* Bi₂Si₃O₉ [R3, rhombohedral]: DFT-PBE E_f -2.17 eV atom⁻¹
* chalcopyrite Ga₀.₅Al₀.₅As: DFT-PBEsol Debye temperature from elastic constants 353.2 K
* BiBaLi [Pnma, orthorhombic]: DFT-PBE computed minimum vertical gap between the valence and conduction bands 0.55 eV
* YGe₂ [I4₁/amd, tetragonal], ISPIN = 1: DFT-r2SCAN density 5.99 g/cc, cohesive energy of the solid 4.53 eV atom⁻¹, DOS at EF 0.325 per eV per atom
* Zr₂Se₂TeS, sheet: DFT-PBE computed E_gap 0.00 eV
* SnZn₆O₈ [Fm3̄m, cubic]: DFT-HSE06 (remark: or more) smallest HSE06-calculated vertical energy difference between the electron band and the next band near the CB edge 3.00 eV
* KCaCl3 [R3c]: DFT-HSE06 computed minimum vertical gap between the valence and conduction bands 6.82 eV
* Ni₂TbAs₂ [P4/nmm, tetragonal]: a learned potential, Reuss's bound at 300 K, on a structure that the potential relaxed and DFT didn't Reuss bulk modulus at 300 K from a machine-learning interatomic potential 129.8 GPa